Computed values

formula; symmetry; theory; remark; bulk over shear modulus; longitudinal sound speed [km/s]; transverse sound speed [km/s]; mean sound speed [km/s]; Debye temperature [K]; minimum lattice thermal conductivity [W/(m K)]
MnFe5Co6; Immm, no. 71; r2SCAN; metallic, and in good metals electrons carry most of the heat; 1.62; 6.65; 3.87; 4.29; 566; 1.6
Ba3YIr2O9; P-3m1, no. 164; r2SCAN; -; 2.06; 5.74; 3.12; 3.48; 429; 1.1